First-principles data

Compound & Symmetry & Theory & Result \\
\hline
BaPbTeO$_{6}$ & #149 & DFT-r2SCAN & unit-cell volume 149.8 Å³; number of atoms in the cell 9 \\
Ge$_{2}$ZnO$_{3}$ & #12 & DFT-PBEsol & unit-cell volume 327.1 Å³; number of formula units Z 4 \\
chromium thiochloride & #59 & r2SCAN+rVV10 & unit-cell volume 119.6 Å³; number of atoms in the cell 6 \\
PaTlS₃ & No. 227 & r2SCAN+rVV10 & unit-cell volume (80 atoms) 2470 Å³ \\
L10 MnNi & - & DFT-r2SCAN & unit-cell volume 24.07 Å³; number of formula units Z 1 \\
MgGe$_{2}$ & #166 & TM & unit-cell volume (hexagonal axes) 182.7 Å³; number of atoms in the cell 9 \\
zirconium monogermanide & #216 & DFT (LDA) & unit-cell volume (Z = 4) 214.7 Å³; volume per atom 26.83 Å³ \\
Ti3Mo2 & R-3m & r2SCAN+SOC & unit-cell volume (hexagonal axes) 243.0 Å³; number of atoms in the cell 15 \\